Calculated properties

We ran rev-vdW-DF2 on ZnCr2O4 (space group Fd-3m) (remark: in its own antiferromagnetic order) and found that its total spin moment is 0.00 μB/formula unit.
We ran PBE+U on EuAg2Cu9 (space group P63/mmc, hexagonal) (remark: another spin order may be lower) and found that its total magnetic moment is 7.04 μB/formula unit.
We ran PBEsol on Heusler Ru2TaGa (space group Fm-3m) and found that its magnetic moment is 0.00 μB/formula unit.
When TaMnCo2 (space group Fm-3m, cubic) is calculated with vdW-DF-C09, the magnetic moment is 5.77 μB/formula unit.
We ran PBE on LuFe3B2 (space group P6/mmm, hexagonal) and found that its magnetic moment is 3.50 μB per formula unit.
When Fe2Ni9Sb (space group P4/mmm, tetragonal) is calculated with r2SCAN (remark: the magnetic order is undecided), the magnetic moment is 0.00 μB/formula unit.
We ran r2SCAN on ZrP2 (space group Pnma, orthorhombic) and found that its magnetic moment is 0.00 μB per formula unit.
We ran BEEF-vdW on epsilon-FeSi (space group P213) and found that its total spin moment is 0.00 μB/formula unit.
We ran r2SCAN on Y6Hf5N9 (space group R-3m, rhombohedral) and found that its total spin moment per formula unit is 0.00 μB.
When AgCrWS4 (space group P2/m) is calculated with PBEsol (remark: another spin order may be lower), the M_tot per f.u. is 1.56 μB.
When Ac2CdRuO6 (space group P21/c) is calculated with r2SCAN, the magnetic moment is 2.0 μB per formula unit.
We ran r2SCAN on Mg2Co2Ga (space group Immm, orthorhombic) and found that its total spin moment is 0.00 μB/formula unit.
When Cr2Pt5Al (space group Cmmm, orthorhombic) is calculated with PBE, the magnetic moment is 7.0 μB/formula unit.
We ran r2SCAN+rVV10 on Li2PdGe (space group F-43m, cubic) and found that its magnetic moment per formula unit is 0.00 μB.
When TiMn7In (space group Imm2) is calculated with BEEF-vdW (remark: doubtful; another spin order may be lower), the net magnetic moment is 3.64 μB/formula unit.
We ran PBE on W2IrCo5 (space group Amm2, orthorhombic) (remark: other calculations of this phase find no net moment) and found that its total moment μ_tot is 1.53 μB per formula unit.